Simulation summary

formula; symmetry; method; remark; ε_∞ (scissor-corrected to the HSE06 gap); static dielectric constant with the band gap corrected to the HSE06 value
BaHoAgSe₃; Cmcm; PBEsol, with the gap widened to HSE06's; 4f levels left out; 6.7; 18.2
Ca3Al2P4; C2/c; PBEsol, with the gap widened to HSE06's; -; 7.7; 18.1